With r²SCAN+rVV10, we obtain for Mg₂HfSe₄ (Fd3̄m, cubic) a magnetic moment of 0.00 μ_B/atom.